Calculated properties

[DFT-r2SCAN] Ta6W5Mo intermetallic (Immm): unit cell volume = 402.2 Å³, number of formula units Z = 2, volume per atom = 16.76 Å³
[DFT-r2SCAN] BaCaB4C4 (P4/mbm): unit cell volume = 239.4 Å³, number of atoms in the cell = 20, volume per atom = 11.97 Å³
[r2SCAN+rVV10] lithium silver bromide (LiAg3Br4) (Pm-3m): unit cell volume = 185.5 Å³, number of atoms in the cell = 8
[DFT-PBEsol] C15 CaPt2 (Fd-3m): unit cell volume (24 atoms) = 439.7 Å³, volume per atom = 18.32 Å³
[DFT-r2SCAN] tetragonal scheelite LuNbO4: volume of the conventional unit cell = 285.1 Å³, number of formula units Z = 4, volume per atom = 11.88 Å³
[PBE+U] barium chromium tantalum oxide (Ba4CrTaO8) (Cmmm): unit-cell volume (28 atoms) = 446.0 Å³, volume per atom = 15.93 Å³
[DFT-PBEsol] zirconium indium nitride (Zr5In2N3) (R-3m): cell volume V (hexagonal axes) = 479.0 Å³, number of formula units Z = 3
[DFT-r2SCAN] Ti5Co6Ni intermetallic (Immm): unit cell volume = 295.3 Å³, number of atoms in the cell = 24
[rev-vdW-DF2] SnS2O8 (C2/m): cell volume = 294.3 Å³, number of atoms in the cell = 22
[DFT-r2SCAN] Cu2Al2TeS3 (C2): unit cell volume = 325.8 Å³, number of atoms in the cell = 16
[AM05] Ta6IrRh intermetallic (Pm-3): conventional cell volume (8 atoms) = 133.0 Å³, volume per atom = 16.63 Å³
[DFT-r2SCAN] La2CuO3F2 (Cccm): unit cell volume (32 atoms) = 422.1 Å³
[SCAN+rVV10] Mg2ZrRh4In intermetallic (P4/mmm): unit cell volume = 123.5 Å³, number of atoms in the cell = 8, volume per atom = 15.44 Å³
[PET-OMAD-S (machine-learned potential)] WMo3 intermetallic (Pmma): unit cell volume = 123.4 Å³, number of formula units Z = 2, volume per atom = 15.43 Å³
[r2SCAN+U] Cu3MgCo4O12 (Im-3): unit cell volume = 349.6 Å³, number of formula units Z = 2
[PET-MAD-S 1.6 (machine-learned potential)] aluminum nitride (AlN) (F-43m): unit cell volume (Z = 4) = 83.50 Å³, volume per atom = 10.44 Å³
[r2SCAN+rVV10] barium cerium phosphide (BaCeP2) (R-3m): volume of the unit cell (hexagonal axes) = 344.6 Å³, number of atoms in the cell = 12
[DFT-r2SCAN] Bi4MnFe3O12 (P1): cell volume (20 atoms) = 248.8 Å³, volume per atom = 12.44 Å³
[r2SCAN+rVV10] CdC12N2H10Br2 (P-1): unit cell volume = 305.4 Å³, number of atoms in the cell = 27
[DFT-HSE06] Cs2KSnOF5 (I4mm): volume of the unit cell (20 atoms) = 403.9 Å³
[DFT-PBEsol] Ta3Cr7FeAl (P3m1): volume of the unit cell = 156.4 Å³, number of formula units Z = 1
[DFT-PBE] silver aluminum iodide (AgAlI4) (I-4): unit cell volume = 538.6 Å³, number of formula units Z = 2
[r2SCAN+rVV10] RbLaSi2Te2O12 (C2): unit cell volume = 523.1 Å³, number of atoms in the cell = 36
[DFT-r2SCAN] hexagonal MnNiGa: volume of the unit cell (Z = 2) = 77.82 Å³